At the WC level, K<sub>2</sub>SF<sub>6</sub> (Fm-3m, cubic) shows a volume of the conventional unit cell of 562.9 Å³ and a number of atoms in the cell of 36. At the r²SCAN+rVV10 level, CsGeBrCl2 (P31) shows a volume of the conventional unit cell (Z = 3) of 483.9 Å³. At the r2SCAN meta-GGA level, RbCdInF6 (P312) shows a volume of the conventional unit cell (9 atoms) of 172.8 Å³. At the rigid-ion Morse (force field) level, Mg2ZrO4 (Fd-3m) shows a volume of the conventional unit cell of 685.5 Å³ and a number of formula units Z of 8. At the r²SCAN+rVV10 level, Bi<sub>2</sub>IrTe<sub>5</sub> (R-3m, rhombohedral) shows a volume of the conventional unit cell (hexagonal axes) of 2974 Å³ and a number of formula units Z of 12. According to r²SCAN+rVV10, C<sub>10</sub>H<sub>16</sub>Cl<sub>2</sub>Si<sub>2</sub> (P2<sub>1</sub>/c, monoclinic) has a volume of the conventional unit cell of 657.0 Å³ and a number of atoms in the cell of 60. At the PET-OMat-S (machine-learned potential) level, Ag<sub>2</sub>CdSiS<sub>4</sub> (I-42m, tetragonal) shows a volume of the conventional unit cell of 364.6 Å³ and a number of formula units Z of 2. At the DFT (PBEsol) level, SrPtWO<sub>6</sub> (P312, trigonal) shows a volume of the conventional unit cell (Z = 1) of 126.6 Å³. According to r2SCAN meta-GGA, Sr2Ga3Sn (P3m1) has a volume of the conventional unit cell (Z = 1) of 163.3 Å³ and a volume per atom of 27.21 Å³. According to DFT (PBEsol), ZrAuIn (P-43m, cubic) has a volume of the conventional unit cell of 274.9 Å³ and a number of atoms in the cell of 12. At the MACE-MPA-0 (machine-learned potential) level, MgCdSe<sub>2</sub> (C2/m, monoclinic) shows a volume of the conventional unit cell (16 atoms) of 357.6 Å³. At the DFT (PBE) level, BaPbSSe (R3m, rhombohedral) shows a volume of the conventional unit cell (hexagonal axes, 12 atoms) of 382.3 Å³.